{"formula": "BeAg2GeS4", "sg": "I-42m", "xc": "DFT-LDA", "unit cell volume (Z = 2) [Å³]": 297.7}
{"formula": "Cs2P2SO5", "sg": "Imm2", "xc": "DFT (PBEsol)", "conventional cell volume [Å³]": 467.2, "number of atoms in the cell": 20}